First-principles data

Calculations on zincblende cadmium(II) sulfide (F-43m, #216) with revPBE+D3 yield a conventional cell volume (8 atoms) of 196.9 Å³.

Calculations on Ca2SSe (R-3m) with MS-PBEl yield a conventional cell volume (hexagonal axes, 12 atoms) of 306.3 Å³.

Calculations on Ni2MnF6 (P42/mnm, #136) with r²SCAN+U+rVV10 yield a conventional cell volume (18 atoms) of 210.4 Å³.

Calculations on La4Al2O9 (P21/c, #14) with r2SCAN yield a conventional cell volume of 948.6 Å³ and a number of formula units Z of 4.